First-principles data

D022 NbAl3 by SCAN => electronic density of states near the Fermi level (within about 0.4 eV) 0.156 states/eV per atom